First-principles data

| Crystal | Space group | Theory | Result |
|---|---|---|---|
| Zr$_3$Sn | Pm$\bar{3}$m | PET-OMAD-S (machine-learned potential) | cell volume (Z = 1) 85.17 Å³ |
| Pd6TlBBi | P-6 | r2SCAN meta-GGA | cell volume 145.8 Å³; number of formula units Z 1 |
| Hf$_2$Sn | P6$_3$/mmc | optB88-vdW | cell volume (Z = 2) 128.6 Å³; volume per atom 21.43 Å³ |
| CuAl | P$\bar{6}$m2 | PET-OMat-S (machine-learned potential) | cell volume 27.07 Å³; number of formula units Z 1 |
| Y2InCl7 | Pnma | r2SCAN+rVV10 | cell volume (Z = 4) 1077 Å³ |
| Rb$_2$PdC$_2$ | P$\bar{3}$m1 | DFT (PBE) | cell volume 136.3 Å³; number of atoms in the cell 5 |
| tetragonal Sm-Ni-Sn compound SmNi4Sn2 | I4/mcm, tetragonal | r2SCAN meta-GGA | cell volume 454.4 Å³; number of atoms in the cell 28; volume per atom 16.23 Å³ |
| NbTi3Si2Ge2 | Pmmm | DFT (PBEsol) | cell volume 121.6 Å³; number of atoms in the cell 8 |
| Fe$_7$Ni$_5$ | Pmm2 | EAM (force field) | cell volume 136.2 Å³; number of atoms in the cell 12 |
| YScRuAg | P4mm | r2SCAN meta-GGA | cell volume 79.64 Å³; number of formula units Z 1; volume per atom 19.91 Å³ |
| SnSi$_5$C$_2$Ge$_4$ | Cm | DFT-LDA | cell volume (24 atoms) 419.0 Å³; volume per atom 17.46 Å³ |
| In$_{24}$V$_7$PO$_{56}$ | Fmm2 | r2SCAN meta-GGA | cell volume 4164 Å³; number of formula units Z 4 |
| beta-B$_2$O$_3$ | - | r2SCAN meta-GGA | cell volume 149.0 Å³; number of formula units Z 4; volume per atom 7.450 Å³ |
| rock-salt GeS | - | BLYP | cell volume 174.6 Å³; number of formula units Z 4 |
| Ba$_2$LiAg$_3$In$_2$Ge$_2$ | Pmm2 | DFT (PBEsol) | cell volume (Z = 1) 241.0 Å³ |
| TiSn$_2$GeO$_8$ | P$\bar{1}$ | LDA+U | cell volume (12 atoms) 131.5 Å³ |
| CaAu$_3$Ni$_2$ | P6/mmm | r2SCAN meta-GGA | cell volume (6 atoms) 106.7 Å³; volume per atom 17.79 Å³ |
| BaLa$_3$Ag$_4$ | P4/mmm | r2SCAN meta-GGA | cell volume 232.2 Å³; number of formula units Z 1; volume per atom 29.03 Å³ |
| MgCoCu$_2$B | P4/mmm | HSE06 hybrid DFT | cell volume (Z = 1) 59.59 Å³ |
| K$_4$HBr$_3$ | P4/mmm | PBE+D3 | cell volume (Z = 1) 277.6 Å³; volume per atom 34.70 Å³ |
| AuIn$_2$Sn$_2$ | C2/m | PET-OMAD-S (machine-learned potential) | cell volume 239.1 Å³; number of formula units Z 2 |
| Os$_5$Al$_4$ | I4/mmm | r2SCAN meta-GGA | cell volume 243.9 Å³; number of formula units Z 2 |
| WMoN$_2$ | P3m1 | PET-OMat-S (machine-learned potential) | cell volume 81.55 Å³; number of formula units Z 2 |
| CaTaVO6 | Cm | DFT (PBEsol) | cell volume (Z = 2) 231.8 Å³ |